{"compound": "LuTeH", "space_group": "P-6m2", "system": "(11-20) facet, slab thickness = 7.7 Å", "method": "HSE06", "geometric slab thickness excluding atomic radii [Å]": 6.646, "shortest interatomic distance d_min [Å]": 2.038}